CaNiSn3 in Cmmm, (111) surface, no spin by DFT (r2SCAN) -> γ_surf 0.8 J/m2
Fe3Rh2Ir3(001) surface in P4/mmm by DFT (r2SCAN) -> γ_surf 2.7 J/m2
CaBeGe(10-12) surface in P-6m2 by DFT (r2SCAN) -> γ_surf 1.2 J/m2
LaAl2Ge2 in P-3m1, (10-11) surface by r²SCAN+rVV10 -> γ_surf 0.9 J/m2
Nb8V2Mo(001) surface in C2/m, d_slab = 10.6 Å by DFT (PBEsol) -> γ_surf 2.8 J/m2
Sr4BiSbTe(010) surface in I212121 by r²SCAN+rVV10 -> γ_surf 0.6 J/m2
ordered AlAs0.5Sb0.5(010) surface in R-3m, d_slab = 9.5 Å by BEEF-vdW (remark: doubtful: it includes the strain energy of another functional's geometry) -> γ_surf 0.7 J/m2
Fe2PdNi6(001) surface in C2/m, d_slab = 7.1 Å by MACE-MPA-0 (machine-learned potential) -> γ_surf 2.6 J/m2
A15 Mo3Ge(110) surface by DFT (r2SCAN) -> γ_surf 2.5 J/m2
Ba4OF6 in P-42m, (221) surface by DFT (r2SCAN) -> γ_surf 0.4 J/m2
Hf7AsO16(001) surface in P1 by DFT (r2SCAN) (remark: may be polar) -> γ_surf 1.4 J/m2
TiPtSi(101) surface in Pnma by DFT (r2SCAN) -> γ_surf 2.3 J/m2
ordered W0.5Mo0.5Se2(0001) surface in P-3m1, top layer Se, then W, Se, Se and Mo by r²SCAN+rVV10 -> γ_surf 0.2 J/m2
KAuSn(112) surface in Pnma by DFT (r2SCAN) -> γ_surf 0.4 J/m2
MgTe(01-12) surface in R-3m by DFT (r2SCAN) -> γ_surf 0.4 J/m2
Rb2LiTbCl6 in Fm-3m, (331) surface by DFT (r2SCAN) (remark: perhaps lowered by a distortion) -> γ_surf 0.2 J/m2
Fe4GeAs3(210) surface in Pm by DFT (r2SCAN) -> γ_surf 1.1 J/m2
ordered ZnTe0.25Se0.75(11-23) surface in R3m by r²SCAN+rVV10 -> γ_surf 0.6 J/m2
PbFe2(AsO4)2(OH)2 in C2/m, (001) surface, ending in half a plane of PbO2 over As by r²SCAN+U -> γ_surf 0.4 J/m2
BaRh3Ga2(10-10) surface in P6/mmm by DFT (r2SCAN) -> γ_surf 1.4 J/m2
ordered Ag2Te0.5Se2.5(110) surface in I4/m, d_slab = 6.2 Å by rMS-RPBEl (remark: doubtful: it includes the strain energy of another functional's geometry) -> γ_surf 0.3 J/m2
LiSi2B in P42/nmc, (100) surface by DFT (r2SCAN) (remark: may be polar) -> γ_surf 1.6 J/m2
Mg4La2PtAg(110) surface in Amm2, d_slab = 9.7 Å by PET-OMAD-S (machine-learned potential) -> γ_surf 1.0 J/m2
Sc2WOs3(10-12) surface in P63/mmc by DFT (LDA) -> γ_surf 2.8 J/m2
HfPtPdCu(100) surface in I-4m2, d_slab = 4.0 Å by DFT (PBEsol) -> γ_surf 2.2 J/m2
PrMg2Ni9(11-23) surface in R-3m by DFT (r2SCAN) -> γ_surf 1.9 J/m2
BaThSbS(001) surface in P4/nmm by DFT (LDA) -> γ_surf 0.4 J/m2
Y2CoRu3(0001) surface in R-3m, top layer a half layer of Co, then Y by DFT (r2SCAN) -> γ_surf 1.8 J/m2
Mo2Fe3Si(211) surface in P4332 by DFT (r2SCAN) -> γ_surf 2.8 J/m2
Cr3Ir7(111) surface in C2/m by DFT (r2SCAN) -> γ_surf 3.0 J/m2
ilmenite-type MnGeO3(0001) surface, top layer Mn, then 3 O by r²SCAN+U -> γ_surf 0.8 J/m2
Zr4Co4Si7(101) surface in I4/mmm, non-spin-polarized by DFT (r2SCAN) -> γ_surf 2.2 J/m2